Simulation summary

Compound & Symmetry & Case & Method & Remark & Result & lab value \\
\hline
RuTi₂W & Fm3̄m & - & r2SCAN+rVV10 & - & formation energy -0.29 eV per atom & - \\
CoMnRuV & F4̄3m & - & DFT-r2SCAN & - & plasma frequency 2.48 eV; rms Fermi velocity 3.53 ×10⁵ m/s; resistivity times mean free path 30.8 ×10⁻¹⁶ Ω m²; spin polarisation of current 18 % & - \\
InAsS3 & Pnma & - & r2SCAN+rVV10 & - & highest phonon frequency 366 cm-1; highest longitudinal phonon frequency at gamma 366 cm-1; mean phonon frequency 192 cm-1; Debye temperature of the mean phonon frequency 369 K; widest phonon gap 0 cm-1; zero point energy 35.7 meV/atom & - \\
Nb2Te3 & P21/m & - & DFT-r2SCAN & - & wavelength (dip in reflectance) 520 nm; reflectance (dip in reflectance) 40 % & - \\
Ba₅Ga₂Ge & I4/mcm & - & DFT-r2SCAN & - & states at the Fermi level 0.47 per eV per atom & - \\
BeO₂Rb₂ & I4/mmm & - & DFT-PBEsol & - & lowest optical phonon at the zone centre (negative if imaginary) 58.56 cm⁻¹; mean electronic relative permittivity 2.715; long-wavelength refractive index (mean over directions) 1.648; birefringence (extraordinary less ordinary index) 0.023 & - \\
α-NaVO3 & C2/c & - & DFT-r2SCAN & - & formation energy -2.50 eV per atom & formation enthalpy = -1145 kJ/mol (monoclinic, 298 K) \\
HfIr₄Si₃Y₂ & P4̄m2 & - & DFT-r2SCAN & - & mean Bader basin volume (Y) 14.6 Å³; mean Bader basin volume (Hf) 13.4 Å³; mean Bader basin volume (Ir) 23.9 Å³; mean Bader basin volume (Si) 12.5 Å³ & - \\
N₁₂NpPa₆ & R3̄ & - & DFT-r2SCAN & - & mean Bader charge (Pa) 2.62 e; mean Bader charge (Np) 2.38 e; mean Bader charge (N) -1.51 e & - \\
Ag₃SeTe₂ & Immm & - & DFT-r2SCAN & - & daylight through a 10 nm film 82 %; width of hyperbolic range 0.00 eV; mean interband ε2 from 800 to 2500 nm 21 & - \\
CaGeZn & P6̄m2 & electrons in the conduction band & r2SCAN with spin–orbit coupling & The undoped crystal's own electrons and holes change the coefficient by 10 μV/K or more up to 10²¹ per cm³ at 300 K, up to 10²¹ at 600 K and up to 10²¹ at 900 K, and the second set's often at heavier doping and lower temperature too. Those values, of which some even have their sign reversed, hang on the overlap, and on giving electrons and holes the same relaxation time. r2SCAN can close a real gap. HSE06 gives these bands no gap & highest power factor over relaxation time (600 K) 0.61 ×10¹⁰ W/(m K² s); highest power factor over relaxation time (900 K) 0.014 ×10¹⁰ W/(m K² s) & - \\
BiCl₆CuTl₂ & I4mm & - & r2SCAN with spin–orbit coupling & - & valence spin splitting 0.00 meV; conduction spin splitting 0.00 meV; conduction spin splitting coefficient α 0.15 eV Å & - \\